Simulation summary

Task: estimate the HSE06 result for Ca2AgBiSe4 (P2/m, no. 10).
Answer: computed energy band gap 1.55 eV

Task: estimate the HSE06 result for C9H11FN2O3 (P-1, no. 2).
Answer: computed energy band gap 4.12 eV

Task: estimate the PBEsol+DMFT result for Ru3Si (Fm-3m).
Answer: computed energy band gap 0.00 eV

Q: What does N12 give for AgGaGe5 (P4/mmm)?
A: The computed energy band gap is 0.00 eV.

Task: estimate the HSE06 result for WSiO4 (I41md, no. 109) (Imm2 ordered phase) (remark: doubtful: a label or description may not fit the structure that was computed).
Answer: computed energy band gap 1.84 eV

Q: What does HSE06 give for La6SiS3Cl2 (C2/m, no. 12)?
A: The computed energy band gap is 0.00 eV.

Q: What does HSE06 give for Cs3AgMn2Br8 (P-3m1, no. 164)?
A: The computed energy band gap is 3.75 eV.

Q: What does r2SCAN+rVV10 give for C10H20N6NiO8S2 (P-1, no. 2)?
A: The computed energy band gap is 1.85 eV.

Q: What does HSE06 give for Al4N3Sb (Cm, no. 8)?
A: The computed energy band gap is 0.00 eV.

Q: What does r2SCAN+rVV10 give for Mg4Te3I2 (I-4m2, no. 119)?
A: The computed energy band gap is 3.31 eV.

Q: What does HSE06 give for BiAgSeTe (R-3m)?
A: The computed energy band gap is 0.96 eV.

Q: What does HSE06 give for Th2S5 (Pbcn, no. 60)?
A: The computed energy band gap is 2.74 eV.